Simulation summary

Sr2YWO6 (C2/m)
functional: r2SCAN+U and HSE06
highest polar longitudinal frequency: 749 cm-1

antifluorite Mg2C
functional: r²SCAN
highest polar longitudinal frequency: 580 cm-1

RuP3 (P-1)
functional: r²SCAN
highest polar longitudinal frequency: 508 cm-1

C3H3LiMnO6 (P213)
functional: r2SCAN+U+rVV10 and HSE06
highest polar longitudinal frequency: 2920 cm-1

BiCuZrS4 (bismuth copper zirconium sulfide) (Imma, orthorhombic)
functional: r²SCAN
highest polar longitudinal frequency: 336 cm-1

Nd2Ta2O7Cl2 (C2/m)
functional: r²SCAN
highest polar longitudinal frequency: 907 cm-1

Tm2CdS4 (Fd-3m)
functional: r²SCAN
highest polar longitudinal frequency: 327 cm-1

Li7SbO6 (R3)
functional: r²SCAN
highest polar longitudinal frequency: 784 cm-1